1. Sr3Mg3SeTeS4 (C2): BEEF-vdW volume of the unit cell (Z = 4) 1204 Å³